{"formula": "MgSO4", "sg": "Cmcm", "xc": "r²SCAN", "elastic stiffness constant C44 [GPa]": 58.2, "elastic stiffness constant C55 [GPa]": 62.3, "elastic stiffness constant C66 [GPa]": 48.7}